Calculated properties

Within DFT-HSE06, a W–O defect pair (W_Hf–O_i) in baddeleyite-type hafnium dioxide (remark: the host may rearrange around W_Hf–O_i(-4); some electrons of W_Hf(-3) may be the host's own) is found to have an E_bind (n-type limit, EF = Ec, positive if bound) of -0.25 eV.
Within DFT-HSE06, a B–vacancy defect pair (B_Si–V_C) in 4H-carborundum is found to have an E_bind (p-type limit, EF = Ev, positive if bound) of 2.02 eV, an E_bind (EF = Ev + Eg/2, positive if bound) of 2.32 eV, an E_bind (n-type limit, EF = Ec, positive if bound) of 0.09 eV and an E_bind (neutral defects, positive if bound) of 3.28 eV.
Within DFT-HSE06, Be on Ga's site next to Ca on Ga's site in wurtzite GaN (P63mc) is found to have an E_bind ((Be_Ga-Ca_Ga)[0] from Be_Ga[0] + Ca_Ga[0], positive if bound) of 0.98 eV, an E_bind ((Be_Ga-Ca_Ga)[-1] from Be_Ga[-1] + Ca_Ga[0], positive if bound) of 0.57 eV and an E_bind ((Be_Ga-Ca_Ga)[-2] from Be_Ga[-1] + Ca_Ga[-1], positive if bound) of -0.35 eV.
An As–vacancy defect pair (As_Ge–V_Ge) in rutile germanium oxide (No. 136) was studied in PBE0 (remark: As_Ge–v_Ge can rearrange into a lower defect; v_Ge can rearrange into a lower defect), where its E_bind ((As_Ge-V_Ge)[-2] from As_Ge[+1] + V_Ge[-3], positive if bound) equals 1.62 eV.
Within DFT-r2SCAN, a La–Sr defect pair (La_Zr–Sr_Zr) in baddeleyite (zirconium oxide) (remark: the host may rearrange around La_Zr–Sr_Zr(-1); the host may rearrange around Sr_Zr(0)) is found to have an E_bind ((La_Zr-Sr_Zr)[-1] from La_Zr[-1] + Sr_Zr[0], positive if bound) of 0.76 eV.
A Zr–Cu defect pair (Zr_Si–Cu_i) in alpha-quartz silicon dioxide was studied in PBE0 (remark: the host may rearrange around Zr_Si–Cu_i(-1); the host may rearrange around Cu_i(-1)), where its E_bind ((Zr_Si-Cu_i)[-1] from Zr_Si[0] + Cu_i[-1], positive if bound) equals 0.95 eV.
Se on Si's site next to interstitial Cl in diamond cubic Si (Fd-3m) was studied in DFT-HSE06, where its E_bind ((Se_Si-Cl_i)[+1] from Se_Si[0] + Cl_i[+1], positive if bound) equals 1.57 eV and its E_bind ((Se_Si-Cl_i)[0] from Se_Si[0] + Cl_i[0], positive if bound) equals 1.57 eV.
A N–Zn defect pair (N_O–Zn_Ga) in beta-gallia was studied in PBE0, where its E_bind ((N_O-Zn_Ga)[+3] from N_O[+4] + Zn_Ga[-1], positive if bound) equals 1.81 eV, its E_bind ((N_O-Zn_Ga)[+2] from N_O[+2] + Zn_Ga[0], positive if bound) equals 1.49 eV, its E_bind ((N_O-Zn_Ga)[0] from N_O[+1] + Zn_Ga[-1], positive if bound) equals 0.51 eV, its E_bind ((N_O-Zn_Ga)[-1] from N_O[0] + Zn_Ga[-1], positive if bound) equals -0.07 eV and its E_bind ((N_O-Zn_Ga)[-2] from N_O[-1] + Zn_Ga[-1], positive if bound) equals -0.73 eV.
A Ge–Hf defect pair (Ge_Al–Hf_Al) in sapphire (aluminium oxide) was studied in PBE0 (remark: some electrons of Ge_Al–Hf_Al(-4) may be the host's own; Ge_Al–Hf_Al(-4) may not be converged; the host may rearrange around Ge_Al–Hf_Al(-4); some electrons of Ge_Al(-3) may be the host's own), where its E_bind ((Ge_Al-Hf_Al)[-4] from Ge_Al[-3] + Hf_Al[-1], positive if bound) equals 1.34 eV.
Within DFT-HSE06, a Ge–Y defect pair (Ge_Al–Y_Al) in wurtzite aluminium nitride (No. 186) is found to have an E_bind ((Ge_Al-Y_Al)[+1] from Ge_Al[+1] + Y_Al[0], positive if bound) of 0.02 eV.